Computed values

When rhombohedral Mg8FeAl15O32 (R-3m) is calculated with r²SCAN (remark: the magnetic order is undecided), the total magnetic moment is 5.00 μB/formula unit.